Task: estimate the r2SCAN result for Mg₂NbRh₂ [Cmmm].
Answer: average QTAIM charge of Mg 1.25 e, average QTAIM charge of Nb 1.25 e and average QTAIM charge of Rh -1.87 e

Task: estimate the r2SCAN result for titanium disulfide (TiS₂) [I4/m].
Answer: main component Vzz of the EFG tensor at Ti 2.23 ×10²¹ V/m², titanium electric field gradient (EFG) asymmetry parameter 0.89, Ti quadrupolar coupling constant CQ (absolute value) 13.3 MHz and max. NQR freq. (Ti) 2.61 MHz

Q: What does r²SCAN, for the best-conducting or the mean polarisation give for BaZn₂Sn₂ [P4/nmm] (remark: above a zero of ε1 at 1.43 eV that is too damped to count)?
A: The lowest plasmon excitation energy (polarization-averaged or polarized along the best-conducting direction) is 11.40 eV.

Q: What does HSE06 give for ZnSnO₂ [C2/m]?
A: The computed lowest direct bandgap is 2.81 eV.

Q: What does r2SCAN give for ZrRhPtAu [Pmmm]?
A: The imaginary part of the interband dielectric function at 0.5 eV is 4.1, the imaginary part of the interband dielectric function at 0.75 eV is 5.4, the imaginary part of the interband dielectric function at 1 eV is 12, the imaginary part of the interband dielectric function at 1.25 eV is 20, the imaginary part of the interband dielectric function at 1.5 eV is 27 and the imaginary part of the interband dielectric function at 2 eV is 42.

Task: estimate the PBEsol result for neutral V_{Si} (site 3 of 5) in Ge₁₀Si₅C [P1] (32-atom cell) (remark: doubtful: it relaxed to a cell whose proportions differ from the given one's by over 8%).
Answer: density of states within about 0.4 eV of the Fermi energy 0.197 states/eV per atom

Q: What does r2SCAN give for TiFeAl₂ [F-43m]?
A: The mean Ti on-site force constant is 196 N/m, the mean Fe on-site force constant is 116 N/m and the mean Al on-site force constant is 157 N/m.

Q: What does r²SCAN+rVV10 give for LaAgSnTe₃ [P2₁/m]?
A: The occupied Sn 5s band centre relative to the VBM is -5.90 eV, the Sn 5p electron count per atom (filled states) is 1.9, the Te 5s electron count per atom (filled states) is 1.7, the occupied Te 5s band centre relative to the VBM is -11.17 eV, the Te 5p electron count per atom (filled states) is 4.5 and the occupied Te 5p band centre relative to the VBM is -2.55 eV.

Q: What does HSE06 give for neutral V_{Ir} in SrIrGe₃ [I4mm] (25-atom cell)?
A: The density of states within about 0.4 eV of the Fermi energy is 0.309 states/eV per atom.

Task: estimate the r²SCAN+rVV10 result for a NbIr(110)/CaCd₂Sb₂(0001) junction (remark: this method failed a lab check: work of separation).
Answer: W_sep 2.25 J m-2

Q: What does r2SCAN give for BaCaSi [Pnma]?
A: The ΔHf is -0.54 eV per atom.

Q: What does r²SCAN with HSE06 band edges give for Mg_{Y} in YAM (Y₄Al₂O₉) [P2₁/c] (site 4e at 0.41 0.63 0.06, in the growth that favours it most) (remark: further charges may be stable)?
A: The formation energy E_f of the defect with charge +1 for a Fermi level at the top of the valence band is 1.83 eV, the formation energy E_f of the defect with charge 0 for a Fermi level at the top of the valence band is 2.17 eV and the formation energy E_f of the defect with charge -1 for a Fermi level at the top of the valence band is 3.74 eV.